Crystal, Symmetry, Method, Remark, Result
Li2CdFeO3, P4_2/mnm, PBE+U, -, magnetic moment per formula unit 0.00 μB
CsAu3Se2, P-3m1, DFT (r2SCAN), -, magnetic moment 0.00 μB per formula unit
CeCo2B2C, I4/mmm, DFT (r2SCAN), -, magnetic moment 0.00 μB per formula unit
LuAuO2, R-3m, DFT (r2SCAN), -, total magnetic moment per formula unit 0.00 μB
Fe2GaAl, I4/mmm, DFT-PBEsol, other calculations of this phase find no net moment, net moment per formula unit 1.33 μB
Ag2ZnGeTe4, I-4, DFT (r2SCAN), -, magnetic moment 0.00 μB/formula unit
Cd3SnSF6, R3m, r2SCAN+rVV10, -, total magnetic moment 0.00 μB per formula unit
TlAgO2, R-3m, DFT (r2SCAN), -, magnetic moment per formula unit 0.00 μB
HoMg2S3, P-3m1, r2SCAN+rVV10, 4f moments left out, total magnetic moment per formula unit 0.00 μB
chalcopyrite AgFeSe2, -, r2SCAN+rVV10, -, magnetic moment per formula unit 0.00 μB
Y2Cu2O5, Pna21, r2SCAN+U, the magnetic order is undecided, net moment per formula unit 0.00 μB
Fe4Zn9, I-43m, DFT (r2SCAN), -, magnetic moment per formula unit 10.48 μB
ScBiFe2O6, C2/m, DFT (r2SCAN), another spin order may be lower, magnetic moment per formula unit 5.64 μB
Au8Si3, Ibam, DFT (r2SCAN), -, magnetic moment per formula unit 0.00 μB
K3WO3(PO4), P3m1, DFT (r2SCAN), -, magnetic moment 0.00 μB/formula unit
CeCu3Mn4O12, Im-3, DFT (r2SCAN), the magnetic order is undecided, total spin moment per formula unit 10.18 μB
Sc12MgFe6, Im-3, DFT (r2SCAN), -, total magnetic moment per formula unit 7.39 μB
LaMg5Ga2, Immm, r2SCAN+rVV10, -, total moment μ_tot 0.00 μB per formula unit
URu3B2, P6/mmm, DFT (r2SCAN), -, net moment 1.3 μB/formula unit
Zr3Mo2Co2Si2, P21/m, DFT (r2SCAN), the magnetic order is undecided, total magnetic moment per formula unit 2.22 μB
Gd3SnS, Pm-3m, hybrid DFT (HSE06), another spin order may be lower, total moment μ_tot 22.72 μB per formula unit
Hf4C2O, C2/m, DFT (r2SCAN), -, net magnetic moment 0.00 μB/formula unit
MnNiGa2, P4/mmm, MS-B86bl, other calculations of this phase find no net moment, magnetic moment 2.29 μB per formula unit
Ba7Bi3O2, I4/mmm, DFT (r2SCAN), -, magnetic moment per formula unit 0.00 μB
LiGd2BeAl2, C2/m, DFT (r2SCAN), -, total magnetic moment 0.00 μB per formula unit
Ba2Ca2MnF10, C2/m, DFT (r2SCAN), -, magnetic moment 0.00 μB/formula unit
MoVTe4, P-3m1, SCAN+rVV10, another spin order may be lower, net magnetic moment 1.00 μB per formula unit
Co3Si, Cmcm, DFT (r2SCAN), -, total magnetic moment per formula unit 3.41 μB
Li3Al2H8(BH4), P1, DFT (r2SCAN), -, magnetic moment 0.00 μB per formula unit
Mn2Au4Ni3, C2/m, HISS, another spin order may be lower, total spin moment 11.89 μB per formula unit
Cs2Li2HfSe4, C222, r2SCAN+rVV10, -, total spin moment per formula unit 0.00 μB
Mg2FePN4, Fmm2, vdW-DF-C09, -, total magnetic moment 0.00 μB/formula unit